Simulation summary

Task: estimate the r2SCAN result for Au5Pt2Ba5 (No. 12).
Answer: hull distance 41 meV per atom, atomization energy per atom 4.02 eV atom⁻¹, DOS at EF 0.51 per eV per atom, bare electronic specific heat coefficient γ 14.4 mJ/(mol K²), density 9.45 g cm⁻³ and ΔHf (incl. SOC) -0.770 eV atom⁻¹

Task: estimate the r²SCAN, harmonic, at constant volume result for GaTi2C MAX phase (element: Ga).
Answer: Cv (r2SCAN, harmonic, T = 298 K) 79.2 J/(mol K)